## Ca2Co (Pnma)
r²SCAN+rVV10 results
states at the Fermi level per eV per atom of its element (Ca 3d): 0.50
states at the Fermi level per eV per atom of its element (Co 3d): 0.80

## Ca2Ni5Ga4 (Fmmm)
r2SCAN meta-GGA results
states at the Fermi level per eV per atom of its element (Ca 3d): 0.21
states at the Fermi level per eV per atom of its element (Ni 3d): 0.44
states at the Fermi level per eV per atom of its element (Ga 4s): 0.046
states at the Fermi level per eV per atom of its element (Ga 4p): 0.37